Calculated properties

We ran r2SCAN meta-GGA on BiGaSe2 (R-3m, no. 166) and found that its conventional cell volume (hexagonal axes, 12 atoms) is 316.2 Å³ and its volume per atom is 26.35 Å³.
We ran DFT (PBEsol) on GaCd2NaS4 (I-42m, no. 121) and found that its volume of the conventional unit cell is 380.4 Å³ and its number of formula units Z is 2.